Computed values

formula  symmetry  method  result
TaRuRh₂  Cmcm, #63  HSE  volume of the conventional unit cell (16 atoms) 228.3 Å³
ZrGaTl2  I4/mmm  DFT-LDA  volume of the conventional unit cell (Z = 2) 163.5 Å³